Computed values

Ba5Pd2 [C2/c]; r2SCAN; N(E_F): 0.64 per eV per atom
Ca2Rh4CuSb3 [P-4m2]; r2SCAN; volume-normalized absorption cross section of a small nanosphere in water (400–700 nm): 23 μm²/μm³; volume-normalized absorption cross section of a small nanosphere in water (700–1350 nm): 6.1 μm²/μm³
BaF2 (110) deposited on GeS (100), coincidence cell 2; r2SCAN+rVV10 with HSE06 band edges; valence band lineup (BaF2 measured from GeS): -3.75 eV; conduction band lineup (BaF2 measured from GeS): 3.40 eV
TaW4 [C2/m], (101) surface plane; r2SCAN; γ_surf: 3.69 J/m^2
YV0.75P0.25O4 [I41/amd], random alloy; r2SCAN; volume: 13.0 Å³ per atom
CoSi2 on InP(110); r2SCAN; interfacial energy per unit area (γ_int): 1.53 J/m^2
AlInAs2 (001) [zincblende (100)]/MgGeAs2 (001) interface; r2SCAN+rVV10; smallest atom-to-atom distance between the two slabs: 2.45 angstrom
B3N2P [P3m1]; SCAN (remark: doubtful: it includes the strain energy of another functional's geometry); E_form: -0.58 eV atom⁻¹
rock-salt MgC; r2SCAN; largest atomic magnetic moment: 1.13 Bohr magnetons; magnetization: 0.00 T; magnitude of the spin polarization at the Fermi level: 0.00 %; energy of the lowest non-ferromagnetic order relative to the ferromagnetic state: -21.5 meV per magnetic atom
Mo3ReSi8 [Pm]; r2SCAN; net spin moment: 0.00 μ_B/atom
RbBaSb [Pnma]; r2SCAN; volume: 43.8 Å³ per atom
YNi2Si [P63/mmc]; r2SCAN; ε_2 at 0.5 eV excluding the intraband (Drude) term: 66; ε_2 at 0.75 eV excluding the intraband (Drude) term: 25; ε_2 at 1 eV excluding the intraband (Drude) term: 12; ε_2 at 1.25 eV excluding the intraband (Drude) term: 7.9; ε_2 at 1.5 eV excluding the intraband (Drude) term: 10; ε_2 at 2 eV excluding the intraband (Drude) term: 14
CoPd2 [Immm], +2.25% biaxial strain in the (001) plane, other dimensions held; PBEsol; density of states within about 0.2 eV of the Fermi energy: 1.012 states/eV per atom; average v_F: 3.129 10⁵ m/s; spin polarization around the Fermi energy: -72.78 %; highest spin magnetic moment among all atomic sites: 2.057 Bohr magnetons; magneto-crystalline anisotropy energy per atom (positive values indicate an easy axis): 0.042 meV per atom; magneto-crystalline anisotropy energy (MAE) per volume (positive values favour an easy axis): 0.486 MJ/m³
Rb2Pu3IrO12 [C2]; HSE06; computed E_gap: 0.82 eV
C11b Ti2Pd; rev-vdW-DF2; lowest zone-center optical phonon frequency (negative if imaginary): 153.1 cm^-1
TaW2 [I4/mmm]; r2SCAN; G: 129 GPa; Young modulus: 336 GPa